Computed values

## FeAl3 (P42/mnm), hole carriers
HSE06 with spin–orbit coupling results
highest power factor over relaxation time (300 K): 6.4 ×10¹⁰ W/(m K² s)
highest power factor over relaxation time (600 K): 16 ×10¹⁰ W/(m K² s)
highest power factor over relaxation time (900 K): 27 ×10¹⁰ W/(m K² s)

## MoSb2O6 (P-1), hole carriers
r²SCAN with spin–orbit coupling results
highest power factor over relaxation time (300 K): 11 ×10¹⁰ W/(m K² s)
highest power factor over relaxation time (600 K): 16 ×10¹⁰ W/(m K² s)
highest power factor over relaxation time (900 K): 17 ×10¹⁰ W/(m K² s)